| compound | symmetry | functional | result |
|---|---|---|---|
| CePdGe | P63/mmc | DFT-r2SCAN | Pd–Ge nearest-neighbor distance 2.52 Å; Ce–Pd nearest-neighbor distance 3.20 Å |
| Rb2PaCl6 | P-3m1 | r²SCAN+rVV10 | Pa–Cl nearest-neighbor distance 2.64 Å; Rb–Cl nearest-neighbor distance 3.50 Å |